orthorhombic BiCu₃Se₄ in #31; DFT (r2SCAN); plasma energy ħω_p: 2.18 eV; root-mean-square Fermi velocity: 2.36 ×10⁵ m/s; figure of merit ρ_0λ: 26.4 ×10⁻¹⁶ Ω m²; lowest plasma frequency ω_p: 1.91 eV; Drude plasma energy (maximum over directions): 2.50 eV; ρ × λ (best axis): 20.8 ×10⁻¹⁶ Ω m²
tetragonal La₂Au₄Ga₃Bi in #115; DFT (r2SCAN); plasma energy ħω_p: 4.26 eV; root-mean-square Fermi velocity: 5.78 ×10⁵ m/s; figure of merit ρ_0λ: 17.5 ×10⁻¹⁶ Ω m²; lowest plasma frequency ω_p: 3.34 eV; Drude plasma energy (maximum over directions): 4.65 eV; ρ × λ (best axis): 15.1 ×10⁻¹⁶ Ω m²
tetragonal V₂Ni₉Ag in #123; DFT (r2SCAN); plasma energy ħω_p: 2.51 eV; root-mean-square Fermi velocity: 2.95 ×10⁵ m/s; figure of merit ρ_0λ: 26.0 ×10⁻¹⁶ Ω m²; lowest plasma frequency ω_p: 1.45 eV; Drude plasma energy (maximum over directions): 2.90 eV; ρ × λ (best axis): 20.0 ×10⁻¹⁶ Ω m²
orthorhombic ZrFeZn in #74; DFT (r2SCAN); plasma energy ħω_p: 3.86 eV; root-mean-square Fermi velocity: 3.64 ×10⁵ m/s; figure of merit ρ_0λ: 13.0 ×10⁻¹⁶ Ω m²; lowest plasma frequency ω_p: 3.48 eV; Drude plasma energy (maximum over directions): 4.14 eV; ρ × λ (best axis): 11.8 ×10⁻¹⁶ Ω m²
tetragonal Ca₂Pt₇GaP₃ in #119; DFT (r2SCAN); plasma energy ħω_p: 2.37 eV; root-mean-square Fermi velocity: 3.34 ×10⁵ m/s; figure of merit ρ_0λ: 31.6 ×10⁻¹⁶ Ω m²; lowest plasma frequency ω_p: 0.82 eV; Drude plasma energy (maximum over directions): 2.84 eV; ρ × λ (best axis): 22.2 ×10⁻¹⁶ Ω m²
Mg3Pt4Al in P4/mmm; DFT (r2SCAN); plasma energy ħω_p: 6.02 eV; root-mean-square Fermi velocity: 8.57 ×10⁵ m/s; figure of merit ρ_0λ: 13.6 ×10⁻¹⁶ Ω m²; lowest plasma frequency ω_p: 5.99 eV; Drude plasma energy (maximum over directions): 6.10 eV; ρ × λ (best axis): 13.0 ×10⁻¹⁶ Ω m²
tetragonal Ni₅Ga₂Sn in #139; DFT (r2SCAN); plasma energy ħω_p: 4.34 eV; root-mean-square Fermi velocity: 4.40 ×10⁵ m/s; figure of merit ρ_0λ: 12.7 ×10⁻¹⁶ Ω m²; lowest plasma frequency ω_p: 4.15 eV; Drude plasma energy (maximum over directions): 4.70 eV; ρ × λ (best axis): 12.1 ×10⁻¹⁶ Ω m²
orthorhombic Mo₃Mn₃B₄ in #38; DFT (r2SCAN); plasma energy ħω_p: 2.28 eV; root-mean-square Fermi velocity: 2.58 ×10⁵ m/s; figure of merit ρ_0λ: 26.3 ×10⁻¹⁶ Ω m²; lowest plasma frequency ω_p: 2.02 eV; Drude plasma energy (maximum over directions): 2.43 eV; ρ × λ (best axis): 24.3 ×10⁻¹⁶ Ω m²
cubic Y₁₂Cu₆Sn in #204; DFT (r2SCAN); plasma energy ħω_p: 1.65 eV; root-mean-square Fermi velocity: 1.88 ×10⁵ m/s; figure of merit ρ_0λ: 38.4 ×10⁻¹⁶ Ω m²
Ba2RhCu2 in R-3m; r2SCAN+rVV10; plasma energy ħω_p: 3.01 eV; root-mean-square Fermi velocity: 3.75 ×10⁵ m/s; figure of merit ρ_0λ: 22.0 ×10⁻¹⁶ Ω m²; lowest plasma frequency ω_p: 2.95 eV; Drude plasma energy (maximum over directions): 3.14 eV; ρ × λ (best axis): 19.3 ×10⁻¹⁶ Ω m²
monoclinic W₅O₁₁(PO₄)₂ in #4; r2SCAN+U; plasma energy ħω_p: 2.38 eV; root-mean-square Fermi velocity: 6.95 ×10⁵ m/s; figure of merit ρ_0λ: 61.6 ×10⁻¹⁶ Ω m²; lowest plasma frequency ω_p: 0.03 eV; Drude plasma energy (maximum over directions): 3.08 eV; ρ × λ (best axis): 36.5 ×10⁻¹⁶ Ω m²
tetragonal La₂Ag₃Zn₄Ga in #115; DFT (r2SCAN); plasma energy ħω_p: 3.88 eV; root-mean-square Fermi velocity: 4.12 ×10⁵ m/s; figure of merit ρ_0λ: 14.5 ×10⁻¹⁶ Ω m²; lowest plasma frequency ω_p: 2.33 eV; Drude plasma energy (maximum over directions): 4.46 eV; ρ × λ (best axis): 11.2 ×10⁻¹⁶ Ω m²
triclinic Fe₃Cr₂Sn(PO₄)₆ in #1; r2SCAN+U; plasma energy ħω_p: 0.31 eV; root-mean-square Fermi velocity: 0.42 ×10⁵ m/s; figure of merit ρ_0λ: 243 ×10⁻¹⁶ Ω m²; lowest plasma frequency ω_p: 0.14 eV; Drude plasma energy (maximum over directions): 0.48 eV; ρ × λ (best axis): 113 ×10⁻¹⁶ Ω m²
hexagonal NbMnSi in #189; DFT (r2SCAN); plasma energy ħω_p: 1.84 eV; root-mean-square Fermi velocity: 1.81 ×10⁵ m/s; figure of merit ρ_0λ: 28.2 ×10⁻¹⁶ Ω m²; lowest plasma frequency ω_p: 1.80 eV; Drude plasma energy (maximum over directions): 1.85 eV; ρ × λ (best axis): 27.5 ×10⁻¹⁶ Ω m²
AgAu12In6 in P-1; DFT (r2SCAN); plasma energy ħω_p: 5.29 eV; root-mean-square Fermi velocity: 8.18 ×10⁵ m/s; figure of merit ρ_0λ: 15.1 ×10⁻¹⁶ Ω m²; lowest plasma frequency ω_p: 4.84 eV; Drude plasma energy (maximum over directions): 5.55 eV; ρ × λ (best axis): 13.7 ×10⁻¹⁶ Ω m²
monoclinic Y₃Mg₃Ni₂ in #12; DFT (r2SCAN); plasma energy ħω_p: 3.05 eV; root-mean-square Fermi velocity: 3.23 ×10⁵ m/s; figure of merit ρ_0λ: 18.4 ×10⁻¹⁶ Ω m²; lowest plasma frequency ω_p: 2.66 eV; Drude plasma energy (maximum over directions): 3.31 eV; ρ × λ (best axis): 16.4 ×10⁻¹⁶ Ω m²
trigonal Mn₃BrCl₇ in #156; r2SCAN+U+rVV10; plasma energy ħω_p: 0.83 eV; root-mean-square Fermi velocity: 1.00 ×10⁵ m/s; figure of merit ρ_0λ: 76.8 ×10⁻¹⁶ Ω m²; lowest plasma frequency ω_p: 0.23 eV; Drude plasma energy (maximum over directions): 1.00 eV; ρ × λ (best axis): 53.2 ×10⁻¹⁶ Ω m²
orthorhombic La₃Rh₂Zn₉ in #71; DFT (r2SCAN); plasma energy ħω_p: 3.39 eV; root-mean-square Fermi velocity: 4.17 ×10⁵ m/s; figure of merit ρ_0λ: 19.2 ×10⁻¹⁶ Ω m²; lowest plasma frequency ω_p: 2.62 eV; Drude plasma energy (maximum over directions): 3.99 eV; ρ × λ (best axis): 14.3 ×10⁻¹⁶ Ω m²
tetragonal ordered Mg₀.₈Zn₀.₂Pd₃ in #123; DFT (r2SCAN); plasma energy ħω_p: 5.06 eV; root-mean-square Fermi velocity: 3.96 ×10⁵ m/s; figure of merit ρ_0λ: 9.43 ×10⁻¹⁶ Ω m²; lowest plasma frequency ω_p: 4.76 eV; Drude plasma energy (maximum over directions): 5.21 eV; ρ × λ (best axis): 9.12 ×10⁻¹⁶ Ω m²
tetragonal LaMnGa₆ in #123; DFT (r2SCAN); plasma energy ħω_p: 4.50 eV; root-mean-square Fermi velocity: 6.92 ×10⁵ m/s; figure of merit ρ_0λ: 18.2 ×10⁻¹⁶ Ω m²; lowest plasma frequency ω_p: 4.10 eV; Drude plasma energy (maximum over directions): 4.68 eV; ρ × λ (best axis): 17.2 ×10⁻¹⁶ Ω m²
hexagonal Sc₃Zr₃NiTe₂ in #189; DFT (r2SCAN); plasma energy ħω_p: 1.81 eV; root-mean-square Fermi velocity: 2.00 ×10⁵ m/s; figure of merit ρ_0λ: 35.7 ×10⁻¹⁶ Ω m²; lowest plasma frequency ω_p: 0.90 eV; Drude plasma energy (maximum over directions): 2.87 eV; ρ × λ (best axis): 15.9 ×10⁻¹⁶ Ω m²
Mn4Co8Ga3Si in R-3m; DFT (r2SCAN); plasma energy ħω_p: 2.76 eV; root-mean-square Fermi velocity: 2.53 ×10⁵ m/s; figure of merit ρ_0λ: 18.7 ×10⁻¹⁶ Ω m²; lowest plasma frequency ω_p: 2.62 eV; Drude plasma energy (maximum over directions): 2.82 eV; ρ × λ (best axis): 17.7 ×10⁻¹⁶ Ω m²
monoclinic EuPd₂(SO₄)₄ in #12; DFT (r2SCAN); plasma energy ħω_p: 0.63 eV; root-mean-square Fermi velocity: 0.68 ×10⁵ m/s; figure of merit ρ_0λ: 139 ×10⁻¹⁶ Ω m²; lowest plasma frequency ω_p: 0.14 eV; Drude plasma energy (maximum over directions): 1.07 eV; ρ × λ (best axis): 58.6 ×10⁻¹⁶ Ω m²
Y2PtAuIn4 in Amm2; DFT (r2SCAN); plasma energy ħω_p: 3.49 eV; root-mean-square Fermi velocity: 6.52 ×10⁵ m/s; figure of merit ρ_0λ: 27.9 ×10⁻¹⁶ Ω m²; lowest plasma frequency ω_p: 2.99 eV; Drude plasma energy (maximum over directions): 4.05 eV; ρ × λ (best axis): 20.9 ×10⁻¹⁶ Ω m²